DFT results

## Li₂FeF₅ (C2/c, No. 15), for T = 300 K
r²SCAN+U results
3rd-order/2nd-order force ratio in percent for thermal displacements with classical statistics: 22
percentage contribution of four-phonon processes to the scattering of heat-carrying phonons: 19
tunnelling contribution as a percentage of thermal conductivity: 32

## AgMn₂GeTe₄ (I-42m, No. 121), for T = 300 K
r²SCAN+rVV10 results
3rd-order/2nd-order force ratio in percent for thermal displacements with classical statistics: 25
percentage contribution of four-phonon processes to the scattering of heat-carrying phonons: 28
tunnelling contribution as a percentage of thermal conductivity: 5

## Sr3In2Ge3O12 (Ia-3d), at 300 K
r²SCAN results
3rd-order/2nd-order force ratio in percent for thermal displacements with classical statistics: 16
percentage contribution of four-phonon processes to the scattering of heat-carrying phonons: 3
tunnelling contribution as a percentage of thermal conductivity: 17

## K2NiF4-type Ca₂SiO₄, for T = 600 K
r²SCAN results
3rd-order/2nd-order force ratio in percent for thermal displacements with classical statistics: 17
percentage contribution of four-phonon processes to the scattering of heat-carrying phonons: 13
tunnelling contribution as a percentage of thermal conductivity: 9

## double perovskite LiPr₂OsO₆, for T = 600 K
r²SCAN results
3rd-order/2nd-order force ratio in percent for thermal displacements with classical statistics: 22
percentage contribution of four-phonon processes to the scattering of heat-carrying phonons: 12
tunnelling contribution as a percentage of thermal conductivity: 26

## ordered Sr₀.₅Ca₀.₅AlSiN₃ (P1, No. 1), for T = 600 K
r²SCAN results
3rd-order/2nd-order force ratio in percent for thermal displacements with classical statistics: 18
percentage contribution of four-phonon processes to the scattering of heat-carrying phonons: 12
tunnelling contribution as a percentage of thermal conductivity: 11

## β-PbO₂, for T = 300 K
r²SCAN results
3rd-order/2nd-order force ratio in percent for thermal displacements with classical statistics: 16
percentage contribution of four-phonon processes to the scattering of heat-carrying phonons: 11
tunnelling contribution as a percentage of thermal conductivity: 2

## MgGaF₅ (C222₁, No. 20), for T = 600 K
r²SCAN results
3rd-order/2nd-order force ratio in percent for thermal displacements with classical statistics: 26
percentage contribution of four-phonon processes to the scattering of heat-carrying phonons: 11
tunnelling contribution as a percentage of thermal conductivity: 23

## Mn₄GeSe₈ (F-43m, No. 216), for T = 300 K
r²SCAN results
3rd-order/2nd-order force ratio in percent for thermal displacements with classical statistics: 23
percentage contribution of four-phonon processes to the scattering of heat-carrying phonons: 4
tunnelling contribution as a percentage of thermal conductivity: 11

## monoclinic MnSb2S4 (C2/m), at 300 K
r²SCAN+rVV10 results
3rd-order/2nd-order force ratio in percent for thermal displacements with classical statistics: 19
percentage contribution of four-phonon processes to the scattering of heat-carrying phonons: 7
tunnelling contribution as a percentage of thermal conductivity: 14

## MgGa₂Te₄ (I-4, No. 82), for T = 600 K
r²SCAN+rVV10 results
3rd-order/2nd-order force ratio in percent for thermal displacements with classical statistics: 27
percentage contribution of four-phonon processes to the scattering of heat-carrying phonons: 15
tunnelling contribution as a percentage of thermal conductivity: 4

## CuGaSeS (I2₁2₁2₁, No. 24), for T = 300 K
r²SCAN results
3rd-order/2nd-order force ratio in percent for thermal displacements with classical statistics: 21
percentage contribution of four-phonon processes to the scattering of heat-carrying phonons: 13
tunnelling contribution as a percentage of thermal conductivity: 2

## Ba3SrS4 (Cmmm), at 300 K
r²SCAN+rVV10 results
3rd-order/2nd-order force ratio in percent for thermal displacements with classical statistics: 19
percentage contribution of four-phonon processes to the scattering of heat-carrying phonons: 7
tunnelling contribution as a percentage of thermal conductivity: 2

## Gd₂VO₄(AsO₄) (I-4m2, No. 119), for T = 600 K
r²SCAN results
3rd-order/2nd-order force ratio in percent for thermal displacements with classical statistics: 21
percentage contribution of four-phonon processes to the scattering of heat-carrying phonons: 10
tunnelling contribution as a percentage of thermal conductivity: 11

## K₂CaMgSb₂ (P-4m2, No. 115), for T = 300 K
r²SCAN+rVV10 results
3rd-order/2nd-order force ratio in percent for thermal displacements with classical statistics: 20
percentage contribution of four-phonon processes to the scattering of heat-carrying phonons: 11
tunnelling contribution as a percentage of thermal conductivity: 3

## K2Sm2IrO7 (R-3c), at 600 K
r²SCAN results
3rd-order/2nd-order force ratio in percent for thermal displacements with classical statistics: 23
percentage contribution of four-phonon processes to the scattering of heat-carrying phonons: 16
tunnelling contribution as a percentage of thermal conductivity: 26

## chalcopyrite CdSnAs₂, for T = 300 K
r²SCAN+rVV10 results
3rd-order/2nd-order force ratio in percent for thermal displacements with classical statistics: 19
percentage contribution of four-phonon processes to the scattering of heat-carrying phonons: 22
tunnelling contribution as a percentage of thermal conductivity: 2

## BeCdGe2P4 (I-4), at 600 K
r²SCAN results
3rd-order/2nd-order force ratio in percent for thermal displacements with classical statistics: 22
percentage contribution of four-phonon processes to the scattering of heat-carrying phonons: 13
tunnelling contribution as a percentage of thermal conductivity: 1

## alpha-PtO2 (P-3m1), at 300 K
r²SCAN+rVV10 results
3rd-order/2nd-order force ratio in percent for thermal displacements with classical statistics: 11
percentage contribution of four-phonon processes to the scattering of heat-carrying phonons: 4
tunnelling contribution as a percentage of thermal conductivity: 0.00

## CeCr(BO₃)₂ (R-3, No. 148), for T = 300 K
r²SCAN+U results
3rd-order/2nd-order force ratio in percent for thermal displacements with classical statistics: 13
percentage contribution of four-phonon processes to the scattering of heat-carrying phonons: 6
tunnelling contribution as a percentage of thermal conductivity: 5

## TaO₂I (Cmcm, No. 63), for T = 600 K
r²SCAN+rVV10 results
3rd-order/2nd-order force ratio in percent for thermal displacements with classical statistics: 20
percentage contribution of four-phonon processes to the scattering of heat-carrying phonons: 18
tunnelling contribution as a percentage of thermal conductivity: 5

## DyBi2O4I (P4/mmm), at 600 K
r²SCAN results
3rd-order/2nd-order force ratio in percent for thermal displacements with classical statistics: 22
percentage contribution of four-phonon processes to the scattering of heat-carrying phonons: 17
tunnelling contribution as a percentage of thermal conductivity: 12

## Ba₃Ga(BO₃)₃ (R-3, No. 148), for T = 300 K
r²SCAN results
3rd-order/2nd-order force ratio in percent for thermal displacements with classical statistics: 14
percentage contribution of four-phonon processes to the scattering of heat-carrying phonons: 4
tunnelling contribution as a percentage of thermal conductivity: 11

## CeZnSbO (P4/nmm, No. 129), for T = 300 K
r²SCAN results
3rd-order/2nd-order force ratio in percent for thermal displacements with classical statistics: 19
percentage contribution of four-phonon processes to the scattering of heat-carrying phonons: 12
tunnelling contribution as a percentage of thermal conductivity: 6

## CuGaTeS (I212121), at 600 K
r²SCAN results
3rd-order/2nd-order force ratio in percent for thermal displacements with classical statistics: 30
percentage contribution of four-phonon processes to the scattering of heat-carrying phonons: 23
tunnelling contribution as a percentage of thermal conductivity: 7

## Ca₂ZnPN (P2₁/m, No. 11), for T = 300 K
r²SCAN results
3rd-order/2nd-order force ratio in percent for thermal displacements with classical statistics: 19
percentage contribution of four-phonon processes to the scattering of heat-carrying phonons: 5
tunnelling contribution as a percentage of thermal conductivity: 4

## perovskite TmVO₃, for T = 300 K
r²SCAN+U results
3rd-order/2nd-order force ratio in percent for thermal displacements with classical statistics: 15
percentage contribution of four-phonon processes to the scattering of heat-carrying phonons: 7
tunnelling contribution as a percentage of thermal conductivity: 7

## Ca₂TeO₅ (C2/c, No. 15), for T = 300 K
r²SCAN results
3rd-order/2nd-order force ratio in percent for thermal displacements with classical statistics: 14
percentage contribution of four-phonon processes to the scattering of heat-carrying phonons: 6
tunnelling contribution as a percentage of thermal conductivity: 10

## MgTa₂O₆ (Pmn2₁, No. 31), for T = 600 K
r²SCAN results
3rd-order/2nd-order force ratio in percent for thermal displacements with classical statistics: 19
percentage contribution of four-phonon processes to the scattering of heat-carrying phonons: 12
tunnelling contribution as a percentage of thermal conductivity: 28

## ZrNb₃O₆ (R-3, No. 148), for T = 300 K
r²SCAN results
3rd-order/2nd-order force ratio in percent for thermal displacements with classical statistics: 12
percentage contribution of four-phonon processes to the scattering of heat-carrying phonons: 2
tunnelling contribution as a percentage of thermal conductivity: 2

## DyTaO4 (P2/c), at 300 K
r²SCAN results
3rd-order/2nd-order force ratio in percent for thermal displacements with classical statistics: 14
percentage contribution of four-phonon processes to the scattering of heat-carrying phonons: 4
tunnelling contribution as a percentage of thermal conductivity: 4

## Rb₃Sc₃HfSe₈ (R-3m, No. 166), for T = 600 K
r²SCAN+rVV10 results
3rd-order/2nd-order force ratio in percent for thermal displacements with classical statistics: 27
percentage contribution of four-phonon processes to the scattering of heat-carrying phonons: 11
tunnelling contribution as a percentage of thermal conductivity: 21